Calculated properties

Formula, Symmetry, Theory, Result
Ba3Zn5In2O11, F-43m, DFT-r2SCAN, heat capacity at 50 K and constant volume 101 J/(mol K); heat capacity at 100 K and constant volume 225 J/(mol K); heat capacity at 200 K and constant volume 370 J/(mol K); heat capacity at 298 K and constant volume 437 J/(mol K); heat capacity at 600 K and constant volume 498 J/(mol K); heat capacity at 1000 K and constant volume 514 J/(mol K)
Co3MgLa6, No. 36, DFT-r2SCAN, E above hull 120 meV atom⁻¹; cohesive energy 3.90 eV per atom; total DOS at the Fermi energy 0.78 per eV per atom; unrenormalised electronic heat capacity coefficient 18.3 mJ/(mol K²); ρ 6.26 g/cm³
Pt3PdHf4, No. 6, DFT-r2SCAN, E above hull 0.0 meV atom⁻¹; cohesive energy 6.92 eV per atom; total DOS at the Fermi energy 0.45 per eV per atom; unrenormalised electronic heat capacity coefficient 8.48 mJ/(mol K²); ρ 15.68 g/cm³; DFT+SOC formation energy -1.093 eV per atom
Pd6Ca2BAs, No. 59, DFT-r2SCAN, E above hull 40 meV atom⁻¹; cohesive energy 4.45 eV per atom; total DOS at the Fermi energy 0.35 per eV per atom; unrenormalised electronic heat capacity coefficient 8.2 mJ/(mol K²); ρ 7.60 g/cm³
kieserite-type MgSeO4·H2O, C2/c, DFT-r2SCAN, heat capacity at 50 K and constant volume 19.8 J/(mol K); heat capacity at 100 K and constant volume 54.9 J/(mol K); heat capacity at 200 K and constant volume 105.3 J/(mol K); heat capacity at 298 K and constant volume 135.9 J/(mol K); heat capacity at 600 K and constant volume 179.1 J/(mol K); heat capacity at 1000 K and constant volume 198.9 J/(mol K)
PbSn2Te3, P-3m1, PET-OMAD-S (machine-learned potential), S(298.15 K) 314.34 J/(mol K)
Al3Rh6Y2B, No. 187, PBEsol+DMFT, Sommerfeld coefficient γ 12.46 mJ/(mol K²)
Cr2AlSe4, No. 227, DFT-r2SCAN, E above hull 32 meV atom⁻¹; cohesive energy 3.81 eV per atom; total DOS at the Fermi energy 0.35 per eV per atom; unrenormalised electronic heat capacity coefficient 5.74 mJ/(mol K²); ρ 4.96 g/cm³